compound	symmetry	functional	result
YAuAl	Pnma	MACE-MPA-0 (machine-learned potential)	unit cell volume 253.0 Å³; number of atoms in the cell 12
C8H4Br3N	P2_1/c	r2SCAN+rVV10	unit cell volume (Z = 4) 892.2 Å³; volume per atom 13.94 Å³
CuNi2	P-3m1	PET-OMat-S (machine-learned potential)	unit cell volume (3 atoms) 33.15 Å³
LuFe2O4	Pm	r2SCAN+U	unit cell volume (Z = 2) 156.1 Å³
BaSi3P2S4	C2/c	r2SCAN+rVV10	unit cell volume 907.2 Å³; number of atoms in the cell 40
Ga2AlAs3	P3m1	PET-OMAD-S (machine-learned potential)	unit cell volume (Z = 1) 136.7 Å³
GaTiSc2O	P4/mmm	TM	unit cell volume (5 atoms) 77.53 Å³
Rb3Co2O5	Cm	r2SCAN+U	unit cell volume 441.8 Å³; number of atoms in the cell 20
AlGaBAs3	P3m1	r2SCAN+D3(BJ)	unit cell volume (6 atoms) 117.8 Å³; volume per atom 19.63 Å³
Cr2P5O15	P2/c	r2SCAN+U	unit cell volume 540.3 Å³; number of atoms in the cell 44; volume per atom 12.28 Å³
Al2O3 (alumina)	R-3	rSCAN	unit cell volume (hexagonal axes) 265.8 Å³; number of formula units Z 6
Au5Ag6Sb3	P3m1	SevenNet-0 (machine-learned potential)	unit cell volume 286.2 Å³; number of formula units Z 1; volume per atom 20.44 Å³
Ti5Ge2Sb2	Cmce	r2SCAN	unit cell volume (Z = 4) 648.4 Å³
D024 HfPt3	P63/mmc	PBE	unit cell volume (16 atoms) 263.0 Å³; volume per atom 16.44 Å³
Mn4AlGa3Ge4	I4mm	PBEsol	unit cell volume 345.5 Å³; number of formula units Z 2
Ag4Br3Cl	Pm-3m	PBE	unit cell volume (8 atoms) 193.6 Å³
Mg7Ga	Fm-3m	PET-MAD-S 1.6 (machine-learned potential)	unit cell volume 695.7 Å³; number of formula units Z 4; volume per atom 21.74 Å³
Al5AgCo4	P4/mmm	PBEsol	unit cell volume (10 atoms) 121.9 Å³; volume per atom 12.19 Å³
IrMoTaTi	F-43m	TPSS	unit cell volume (16 atoms) 250.8 Å³
1T-tantalum disulfide	-	LDA	unit cell volume (Z = 1) 53.51 Å³
GaIn5P4Sb2	C222	PBEsol	unit cell volume (Z = 2) 653.0 Å³; volume per atom 27.21 Å³
MgCdZnO3	P3m1	PBE	unit cell volume (Z = 1) 66.44 Å³
K3Cs9B24O40Br4	R3m	PBE0	unit cell volume (hexagonal axes) 3482 Å³; number of formula units Z 3
zircon-type hafnium silicate	-	r2SCAN	unit cell volume 256.3 Å³; number of atoms in the cell 24